First-principles data

crystal & space group & system & theory & remark & hole mass (harmonic mean over directions) [m_e] & experimental value \\
\hline
CdZnW$_2$O$_8$ & P2, No. 3 & -3% biaxial strain in the (001) plane & PBEsol & doubtful & 1.345 & - \\
ZnO & F-43m & - & WC & - & 0.338 & ZnO (wurtzite, P63mc): hole mass = 0.59 m_e \\